Formula, Space group, lab value, Method, Reuss bulk modulus KR at 300 K (r2SCAN) [GPa]
matlockite-type SrClF, P4/nmm, bulk modulus 61 GPa, "r2SCAN, Reuss's bound at 300 K", 49
CoP3, Im-3, bulk modulus 152 GPa (skutterudite), "r2SCAN, Reuss's bound at 300 K", 152.4